At the HSE06 hybrid DFT level, NaReBr6 (C2/m, monoclinic) shows a computed lowest direct bandgap of 0.45 eV.